* LaCuOSe (#129), missing Cu atom (V_Cu), in the growth that favours it most: r2SCAN with HSE06 band edges formation energy with Fermi level in mid gap -0.88 eV
* pyrite CuTe2: PBEsol + spin-orbit coupling superconducting gap 0.10 meV, London penetration depth 77 nm, coherence length 590 nm, Sommerfeld coefficient with phonon enhancement 5.1 mJ/(K² mol of formula units), states of both spins at Fermi level 0.48 per eV per atom, plasma energy 3.1 eV
* LaIrIn4 (#51): r2SCAN meta-GGA colour CIELAB (L*) 82, colour CIELAB (a*) -3, colour CIELAB (b*) 7, colour CIELAB (C*) 8
* LaYTe3 (#63): r2SCAN+rVV10 and r2SCAN mean longitudinal polar phonon 20 meV